Simulation summary

Cu3MnO6 in P21/c by r2SCAN+U -> elastic constant (C46) 14.6 GPa
Ca2Pd2Ag in Immm by r2SCAN -> elastic constant (C11) 120 GPa, elastic constant (C12) 81.5 GPa, elastic constant (C13) 36.4 GPa, elastic constant (C22) 104 GPa, elastic constant (C23) 41.0 GPa, elastic constant (C33) 98.7 GPa
CsSb<sub>2</sub>F<sub>7</sub> in C2/c by r2SCAN -> elastic constant (C44) 9.0 GPa, elastic constant (C55) 15.7 GPa, elastic constant (C66) 5.7 GPa, elastic constant (C15) -9.8 GPa, elastic constant (C25) -0.6 GPa, elastic constant (C35) -12.8 GPa
Sc<sub>2</sub>MgIr<sub>4</sub>Ga in P4/mmm by r2SCAN -> elastic constant (C11) 314 GPa, elastic constant (C12) 118 GPa, elastic constant (C13) 137 GPa, elastic constant (C33) 290 GPa, elastic constant (C44) 97.7 GPa, elastic constant (C66) 76.9 GPa
C<sub>14</sub>H<sub>10</sub>CdN<sub>6</sub>S<sub>2</sub> in P-1 by r2SCAN+rVV10 -> elastic constant (C11) 48.9 GPa, elastic constant (C12) 14.5 GPa, elastic constant (C13) 9.3 GPa, elastic constant (C22) 16.5 GPa, elastic constant (C23) 7.4 GPa, elastic constant (C33) 33.5 GPa
strontium manganate(VI) (SrMnO<sub>4</sub>) in P2<sub>1</sub>/c by r2SCAN+U -> elastic constant (C11) 133 GPa, elastic constant (C12) 30.9 GPa, elastic constant (C13) 33.0 GPa, elastic constant (C22) 119 GPa, elastic constant (C23) 36.0 GPa, elastic constant (C33) 100 GPa
MoCoNi<sub>2</sub> in Cmcm by r2SCAN -> elastic constant (C44) 97.7 GPa, elastic constant (C55) 69.2 GPa, elastic constant (C66) 79.1 GPa
Hg<sub>2</sub>(H<sub>4</sub>TeO<sub>6</sub>)(H<sub>6</sub>TeO<sub>6</sub>)·2H<sub>2</sub>O in P-1 by r2SCAN+rVV10 -> elastic constant (C45) -1.9 GPa, elastic constant (C46) -5.6 GPa, elastic constant (C56) -4.8 GPa
ScSnO<sub>2</sub>F in P4mm by r2SCAN -> elastic constant (C11) 148 GPa, elastic constant (C12) 67.3 GPa, elastic constant (C13) 48.3 GPa, elastic constant (C33) 38.6 GPa, elastic constant (C44) 22.2 GPa, elastic constant (C66) 93.1 GPa
TeSe in Fm-3m by r2SCAN+rVV10 -> elastic constant (C11) 114 GPa, elastic constant (C12) 44.9 GPa, elastic constant (C44) 3.1 GPa
Y<sub>2</sub>Ru<sub>2</sub>Al in Immm by r2SCAN -> elastic constant (C11) 145 GPa, elastic constant (C12) 122 GPa, elastic constant (C13) 75.7 GPa, elastic constant (C22) 193 GPa, elastic constant (C23) 77.7 GPa, elastic constant (C33) 154 GPa
Rb3Sr2NpSe6 in C2/m by r2SCAN+rVV10 -> elastic constant (C44) 20.5 GPa, elastic constant (C55) 21.0 GPa, elastic constant (C66) 19.6 GPa, elastic constant (C15) -7.1 GPa, elastic constant (C25) 8.1 GPa, elastic constant (C35) 0.8 GPa
Cu<sub>2</sub>NiSi in I-4m2 by r2SCAN -> elastic constant (C11) 234 GPa, elastic constant (C12) 153 GPa, elastic constant (C13) 184 GPa, elastic constant (C33) 218 GPa, elastic constant (C44) 90.7 GPa, elastic constant (C66) 89.3 GPa
Rh<sub>5</sub>In<sub>4</sub>Ga in P4/mmm by r2SCAN -> elastic constant (C11) 275 GPa, elastic constant (C12) 103 GPa, elastic constant (C13) 156 GPa, elastic constant (C33) 220 GPa, elastic constant (C44) 85.4 GPa, elastic constant (C66) 76.7 GPa
ZnIn<sub>3</sub>AsSe<sub>4</sub> in P1 by r2SCAN+rVV10 -> elastic constant (C45) 0.1 GPa, elastic constant (C46) -0.6 GPa, elastic constant (C56) -0.5 GPa
C10H14O3S2 in P21 by r2SCAN+rVV10 -> elastic constant (C11) 16.1 GPa, elastic constant (C12) 10.0 GPa, elastic constant (C13) 9.5 GPa, elastic constant (C22) 23.1 GPa, elastic constant (C23) 9.3 GPa, elastic constant (C33) 23.1 GPa
Ag2ZrSe3 in P1 by r2SCAN -> elastic constant (C24) 1.9 GPa, elastic constant (C25) 0.0 GPa, elastic constant (C26) 8.9 GPa, elastic constant (C34) 2.2 GPa, elastic constant (C35) -1.4 GPa, elastic constant (C36) 3.1 GPa
TbTe in Fm-3m by r2SCAN+rVV10 -> elastic constant (C11) 185 GPa, elastic constant (C12) 15.0 GPa, elastic constant (C44) 8.7 GPa
C<sub>12</sub>H<sub>22</sub>Au<sub>2</sub>Cl<sub>6</sub>F<sub>4</sub>P<sub>2</sub> in C2/m by r2SCAN+rVV10 -> elastic constant (C44) 2.6 GPa, elastic constant (C55) 5.8 GPa, elastic constant (C66) 2.0 GPa, elastic constant (C15) 1.1 GPa, elastic constant (C25) 0.2 GPa, elastic constant (C35) -2.8 GPa
AgB<sub>2</sub>S<sub>4</sub>O<sub>16</sub> in P-1 by r2SCAN -> elastic constant (C11) 26.3 GPa, elastic constant (C12) 12.8 GPa, elastic constant (C13) 19.8 GPa, elastic constant (C22) 76.1 GPa, elastic constant (C23) 20.4 GPa, elastic constant (C33) 55.6 GPa
niobium (Nb) in P6<sub>3</sub>/mmc by r2SCAN -> elastic constant (C11) 238 GPa, elastic constant (C12) 157 GPa, elastic constant (C13) 133 GPa, elastic constant (C33) 254 GPa, elastic constant (C44) 43.7 GPa
F7KTi2 in P2/m by r2SCAN+U -> elastic constant (C11) 138 GPa, elastic constant (C12) 34.0 GPa, elastic constant (C13) 72.6 GPa, elastic constant (C22) 240 GPa, elastic constant (C23) 21.9 GPa, elastic constant (C33) 156 GPa
SrHfGe<sub>2</sub>O<sub>7</sub> in C2 by r2SCAN -> elastic constant (C11) 239 GPa, elastic constant (C12) 77.1 GPa, elastic constant (C13) 99.4 GPa, elastic constant (C22) 157 GPa, elastic constant (C23) 109 GPa, elastic constant (C33) 196 GPa
C<sub>24</sub>H<sub>32</sub>CuN<sub>4</sub>O<sub>6</sub> in P-1 by r2SCAN+rVV10 -> elastic constant (C45) 2.6 GPa, elastic constant (C46) -3.1 GPa, elastic constant (C56) 0.8 GPa
CsC6HO4Cl2·2H2O in P21/c by r2SCAN+rVV10 -> elastic constant (C44) 5.3 GPa, elastic constant (C55) 18.0 GPa, elastic constant (C66) 4.2 GPa, elastic constant (C15) 4.1 GPa, elastic constant (C25) -0.2 GPa, elastic constant (C35) 10.3 GPa
Sc<sub>6</sub>Zn<sub>5</sub>In in Immm by r2SCAN -> elastic constant (C44) 75.2 GPa, elastic constant (C55) 22.6 GPa, elastic constant (C66) 75.1 GPa
Mg<sub>5</sub>TiZn<sub>6</sub> in Cmmm by r2SCAN -> elastic constant (C11) 137 GPa, elastic constant (C12) 5.7 GPa, elastic constant (C13) 60.0 GPa, elastic constant (C22) 127 GPa, elastic constant (C23) 59.1 GPa, elastic constant (C33) 78.5 GPa
BaSi6N8 in Imm2 by r2SCAN -> elastic constant (C44) 84.0 GPa, elastic constant (C55) 145 GPa, elastic constant (C66) 97.8 GPa
Mg<sub>2</sub>CdSeS<sub>2</sub> in Cmc2<sub>1</sub> by r2SCAN+rVV10 and r2SCAN -> elastic constant (C44) 16.0 GPa, elastic constant (C55) 15.9 GPa, elastic constant (C66) 17.3 GPa
C10H14MnN4O8 in P-1 by r2SCAN+rVV10 -> elastic constant (C45) 2.7 GPa, elastic constant (C46) -3.8 GPa, elastic constant (C56) 2.0 GPa
Mg<sub>4</sub>SiS<sub>6</sub> in Cc by r2SCAN -> elastic constant (C44) 22.9 GPa, elastic constant (C55) 22.2 GPa, elastic constant (C66) 22.5 GPa, elastic constant (C15) -3.4 GPa, elastic constant (C25) 0.2 GPa, elastic constant (C35) 0.7 GPa
AgPdO(PO<sub>4</sub>) in P-1 by r2SCAN -> elastic constant (C44) 39.5 GPa, elastic constant (C55) 41.8 GPa, elastic constant (C66) 52.2 GPa, elastic constant (C14) 7.1 GPa, elastic constant (C15) 2.5 GPa, elastic constant (C16) -37.8 GPa